Calculated properties

Task: estimate the r2SCAN result for Ti2Cr3Co (R-3m).
Answer: NN Cr–Cr separation 2.39 Å, shortest Cr–Co distance 2.44 Å and shortest Ti–Co distance 2.81 Å

Task: estimate the r2SCAN result for Y3CBi (P4/mbm).
Answer: shortest Y–C distance 2.46 Å and shortest Y–Bi distance 3.31 Å

Q: What does r2SCAN give for tetragonal Ru4RhGa5 (P4/mmm)?
A: The shortest Ru–Ga distance is 2.57 Å and the shortest Rh–Ga distance is 2.62 Å.

Q: What does r2SCAN give for tetragonal W5As4 (I4/m)?
A: The shortest W–As distance is 2.49 Å and the NN W–W separation is 2.79 Å.

Task: estimate the r2SCAN+U+rVV10 result for Fr2LiMoBr6 (Fm-3m).
Answer: shortest Mo–Br distance 2.63 Å, shortest Li–Br distance 2.76 Å and shortest Fr–Br distance 3.82 Å

Task: estimate the r2SCAN+U result for trigonal Mg2MnO3 (P-3m1).
Answer: shortest Mg–O distance 2.11 Å and shortest Mn–O distance 2.21 Å

Task: estimate the r2SCAN+rVV10 result for Cs3TlCu2Br8 (P-3m1).
Answer: shortest Cu–Br distance 2.29 Å, shortest Tl–Br distance 2.87 Å and shortest Cs–Br distance 3.42 Å

Task: estimate the r2SCAN+rVV10 result for monoclinic Au2GaTe3 (Cc).
Answer: shortest Ga–Te distance 2.62 Å and shortest Au–Te distance 2.67 Å

Task: estimate the r2SCAN result for tetragonal ordered Y2Mg0.5Zn0.5 (P4/mmm).
Answer: shortest Y–Zn distance 3.11 Å and shortest Y–Mg distance 3.33 Å

Q: What does r2SCAN give for Hf3Pd2Zn (P4mm)?
A: The shortest Pd–Zn distance is 2.67 Å, the shortest Hf–Pd distance is 2.84 Å and the shortest Hf–Zn distance is 2.84 Å.

Q: What does r2SCAN give for trigonal Ba2Pd12Bi7 (P-3)?
A: The shortest Pd–Bi distance is 2.72 Å and the shortest Ba–Pd distance is 3.37 Å.

Task: estimate the r2SCAN result for monoclinic Pd6PtAu (C2/m).
Answer: shortest Pd–Pt distance 2.75 Å, NN Pd–Pd separation 2.76 Å and shortest Pd–Au distance 2.79 Å

Q: What does r2SCAN give for cubic La12Fe6Ge (Im-3)?
A: The NN Fe–Fe separation is 2.22 Å, the shortest La–Fe distance is 2.91 Å and the shortest La–Ge distance is 3.62 Å.

Q: What does r2SCAN give for NaNpMo2O8 (I-4)?
A: The shortest Mo–O distance is 1.78 Å, the shortest Np–O distance is 2.44 Å and the shortest Na–O distance is 2.50 Å.

Task: estimate the r2SCAN+rVV10 result for monoclinic NbVS5 (P2_1/m).
Answer: NN S–S separation 2.05 Å, shortest V–S distance 2.28 Å and shortest Nb–S distance 2.50 Å

Task: estimate the r2SCAN result for hexagonal IrZn2Ge (P6_3/mmc).
Answer: shortest Ir–Ge distance 2.40 Å and shortest Ir–Zn distance 2.64 Å

Task: estimate the r2SCAN+rVV10 result for monoclinic K2CeBr4F2 (C2/m).
Answer: shortest Ce–F distance 2.09 Å, shortest K–F distance 2.74 Å and shortest Ce–Br distance 2.82 Å

Task: estimate the r2SCAN+U result for orthorhombic Ba4Mn2PtO10 (Cmce).
Answer: shortest Mn–O distance 1.80 Å, shortest Pt–O distance 2.01 Å and shortest Ba–O distance 2.64 Å

Q: What does r2SCAN give for rhombohedral Y3Co2Ni7 (R-3m)?
A: The shortest Co–Ni distance is 2.39 Å, the NN Ni–Ni separation is 2.46 Å, the shortest Y–Ni distance is 2.84 Å and the shortest Y–Co distance is 2.86 Å.

Q: What does r2SCAN+U+rVV10 give for Tl4VCl7 (C2/m)?
A: The shortest V–Cl distance is 2.36 Å and the shortest Tl–Cl distance is 2.86 Å.

Task: estimate the r2SCAN result for triclinic AuGaSb (P-1).
Answer: NN Ga–Ga separation 2.53 Å, shortest Au–Ga distance 2.61 Å and shortest Au–Sb distance 2.72 Å

Q: What does r2SCAN+rVV10 give for Y5Sb2Te2 (Cmce)?
A: The shortest Y–Te distance is 3.05 Å and the shortest Y–Sb distance is 3.06 Å.

Q: What does r2SCAN+U give for monoclinic InVSbO6 (C2/c)?
A: The shortest V–O distance is 1.88 Å, the shortest Sb–O distance is 1.96 Å and the shortest In–O distance is 2.16 Å.

Q: What does r2SCAN+rVV10 give for monoclinic RbAsSe3 (P2_1)?
A: The shortest As–Se distance is 2.28 Å, the NN Se–Se separation is 2.33 Å and the shortest Rb–Se distance is 3.52 Å.

Task: estimate the r2SCAN result for TiP-type ZrAs.
Answer: shortest Zr–As distance 2.68 Å

Task: estimate the r2SCAN result for orthorhombic Mn5Ga2B2 (Cmce).
Answer: NN B–B separation 1.81 Å, shortest Mn–B distance 2.17 Å and shortest Mn–Ga distance 2.58 Å

Q: What does r2SCAN+rVV10 give for Sn4SbP2 (R-3m)?
A: The shortest Sn–P distance is 2.71 Å and the shortest Sn–Sb distance is 2.99 Å.

Task: estimate the r2SCAN result for Ti4BiSb (I4mm).
Answer: shortest Ti–Sb distance 2.82 Å, NN Ti–Ti separation 2.86 Å and shortest Ti–Bi distance 2.87 Å

Q: What does r2SCAN give for tetragonal Fe2IrZn (P4/mmm)?
A: The NN Fe–Fe separation is 2.59 Å and the shortest Ir–Zn distance is 2.59 Å.

Q: What does r2SCAN give for hexagonal HfRhGe (P-62m)?
A: The shortest Rh–Ge distance is 2.52 Å and the shortest Hf–Ge distance is 2.77 Å.

Task: estimate the r2SCAN result for wadeite-type K2HfSi3O9.
Answer: shortest Si–O distance 1.60 Å, shortest Hf–O distance 2.07 Å and shortest K–O distance 2.81 Å

Task: estimate the r2SCAN result for orthorhombic Ca2Au3P (Pmm2).
Answer: shortest Au–P distance 2.40 Å, NN Au–Au separation 2.70 Å, shortest Ca–Au distance 3.08 Å and shortest Ca–P distance 3.14 Å